Calculations on V₂MoMn₃B₄ [Amm2, no. 38] with DFT (r2SCAN) yield a calculated band gap of 0.00 eV. With DFT (r2SCAN), we obtain for Y2CuZn7 [P-4m2] a colour CIELAB (L*) of 82, a colour CIELAB (a*) of 7, a colour CIELAB (b*) of 24 and a colour CIELAB (C*) of 25. Calculations on CeHf₇O₁₆ [P1, no. 1] with hybrid DFT (HSE06) yield a calculated band gap with spin-orbit coupling of 3.56 eV. Calculations on Ge₂SiSe₆ [C2/c, no. 15] with r2SCAN+rVV10 yield a bulk over shear modulus of 1.56, a longitudinal sound speed of 3.09 km/s, a transverse sound speed of 1.82 km/s, a mean sound speed of 2.01 km/s, a Debye temperature of 201 K and a minimum lattice thermal conductivity of 0.42 W/(m K). With r2SCAN+rVV10, we obtain for C₁₂H₁₄N₄NiO₆ [P1̄, no. 2] a nearest neighbours (O–H) of 0.98 Å, a nearest neighbours (C–H) of 1.08 Å, a nearest neighbours (C–O) of 1.24 Å, a nearest neighbours (C–N) of 1.33 Å and a nearest neighbours (Ni–N) of 2.02 Å. With DFT (r2SCAN), we obtain for Ti₂VMo₆ [C2/m, no. 12] (remark: metallic, and in good metals electrons carry most of the heat) a bulk over shear modulus of 2.93, a longitudinal sound speed of 6.06 km/s, a transverse sound speed of 2.94 km/s, a mean sound speed of 3.30 km/s, a Debye temperature of 395 K and a minimum lattice thermal conductivity of 1.1 W/(m K). Calculations on Ag₃In₈Ga [Pm3̄m, no. 221] with DFT (r2SCAN) yield an interband ε2 (0.5 eV) of 129, an interband ε2 (0.75 eV) of 52, an interband ε2 (1 eV) of 45, an interband ε2 (1.25 eV) of 58, an interband ε2 (1.5 eV) of 49 and an interband ε2 (2 eV) of 18. Calculations on Sr₃Ga₂SnPb [Imm2, no. 44] with hybrid DFT (HSE06) yield a lowest optical phonon at the zone centre (negative if imaginary) of 35.39 cm⁻¹. Calculations on the (201) surface of ZnInGeAs3 [C222] with DFT (r2SCAN) yield a surface energy of 0.72 J/m². Calculations on Fe2P-type Pd₂Ge ((0001)-plane biaxial strain: +1%) with HISS yield a volume of 14.8 Å³ per atom. With WC, we obtain for the Co₂Ga₂Ge(101̄0) surface [P3̄m1, no. 164] (10.2 Å slab) a calculated band gap of 0.00 eV. With r2SCAN with HSE06 band edges, we obtain for a H interstitial defect in CrVO4-type indium orthophosphate (remark: further charges may be stable) a zero phonon line (hole capture at charge 0) of 4.02 eV, a relaxation energy (hole capture at charge 0) of 1.55 eV, a mean phonon energy (hole capture at charge 0) of 68 meV, a lower bound on the Huang Rhys factor (hole capture at charge 0) of 22.7, a classical barrier to nonradiative capture (hole capture at charge 0) of 0.99 eV and an emission peak if radiative (hole capture at charge 0) of 2.48 eV. With r2SCAN + SOC, we obtain for cadmium(II) selenide [R3m, no. 160] (remark: The undoped crystal's own electrons and holes change the coefficient by 10 μV/K or more up to 10¹⁸ per cm³ at 900 K, and the second set's often at heavier doping and lower temperature too. Those values hang on the gap, and on giving electrons and holes the same relaxation time. r2SCAN usually makes a gap too narrow. HSE06 gives these bands a gap of 1.44 eV) a undoped conductivity over relaxation time (a, 600 K) of 0.00023 ×10¹⁸ per Ω m s, a undoped conductivity over relaxation time (a, 900 K) of 0.011 ×10¹⁸ per Ω m s, a undoped conductivity over relaxation time (c, 600 K) of 0.00024 ×10¹⁸ per Ω m s and a undoped conductivity over relaxation time (c, 900 K) of 0.011 ×10¹⁸ per Ω m s. With rev-vdW-DF2, we obtain for CuIn₂PS₂ [I4̄m2, no. 119] a formation energy of -0.40 eV per atom. With r2SCAN+rVV10, we obtain for Tl₂HfI₅Br [I4mm, no. 107] an energy above hull of 44 meV/atom, a cohesive energy of 3.20 eV/atom, a density of 6.18 g/cm³ and a formation energy with spin-orbit coupling of -0.907 eV/atom. Calculations on strontium metaniobate [P3̄1m, no. 162] with rSCAN yield a formation energy of -3.13 eV per atom.